Compound, Symmetry, Theory, Elastic stiffness constant C44 [GPa], Elastic stiffness constant C55 [GPa], Elastic stiffness constant C66 [GPa], Elastic stiffness constant C15 [GPa], Elastic stiffness constant C25 [GPa], Elastic stiffness constant C35 [GPa]
zinc pyroarsenate, C2/c, r2SCAN, 53.0, 44.3, 31.9, -32.4, -23.4, -25.2